HSE06 gives LaSc<sub>2</sub>In<sub>3</sub>Te<sub>6</sub> in Cm a cell volume of 805.7 Å³ and a number of formula units Z of 2.
r2SCAN+rVV10 gives BaCu<sub>2</sub>SnSe<sub>4</sub> (CBTSe) in Ama2 a unit cell volume (32 atoms) of 835.5 Å³.
r²SCAN gives RbBaMn<sub>4</sub>As<sub>4</sub> in P4/mmm a cell volume V of 240.7 Å³ and a number of formula units Z of 1.
r²SCAN predicts that Ca<sub>2</sub>ZnO<sub>3</sub> in Cmc2<sub>1</sub> has a unit cell volume (Z = 4) of 352.1 Å³.
HISS predicts that Mn<sub>2</sub>Fe<sub>3</sub>Pt<sub>2</sub>Pd in Pmm2 (remark: not the ground state) has a unit cell volume (8 atoms) of 119.9 Å³.
PET-OMat-S (machine-learned potential) predicts that Nb<sub>4</sub>MoCo<sub>3</sub> in P4/mmm has a conventional cell volume of 122.7 Å³, a number of atoms in the cell of 8 and a volume per atom of 15.34 Å³.
rigid-ion Morse (force field) predicts that Sr<sub>2</sub>ZrSnO<sub>6</sub> in I4/m has a volume of the conventional unit cell of 275.0 Å³ and a number of formula units Z of 2.
r2SCAN+rVV10 predicts that LuH<sub>2</sub>Cl in R-3m has a cell volume V (hexagonal axes, Z = 6) of 319.1 Å³.